Simulation summary

According to OFR2, Ag2Mn [P4/nmm] (remark: not the ground state; doubtful) has a spin polarization P close to the Fermi level of -8.73 %. According to DFT-r2SCAN, GaMgFrF6 [Imma] has a calculated energy band gap of 6.6 eV. At the DFT-r2SCAN level, Ga3Ti2Hf3 [P6_3/mcm] shows a Ti-projected spin moment magnitude from a calculation with spin-orbit coupling of 0.56 μB and a total spin moment (SOC included) of 1.63 μB per formula unit. According to DFT-r2SCAN, Fe57Co21Ta12Mo10 metallic glass (remark: a learned potential made the glass) has a harmonic phonon specific heat at 100 K of 0.191 J/(g K), a harmonic phonon specific heat at 150 K of 0.251 J/(g K), a harmonic phonon specific heat at 200 K of 0.280 J/(g K), a harmonic phonon specific heat at 250 K of 0.296 J/(g K), a harmonic phonon specific heat at 300 K of 0.306 J/(g K) and a harmonic phonon specific heat at 400 K of 0.315 J/(g K).